First-principles data

Crystal  Symmetry  System  Functional  Mean outward shift of the defect site's first shell of neighbours [Å]  Largest shift of a host atom [Å]
ordered In0.125Ga0.75Al0.125N  P3m1  neutral point defect V_N (site 3 of 8), supercell of 48 atoms  r²SCAN  -0.053  0.055